## HfNiSb in P-6m2
DFT (r2SCAN) results
wavelength (dip in reflectance): 650 nm
reflectance (dip in reflectance): 43 %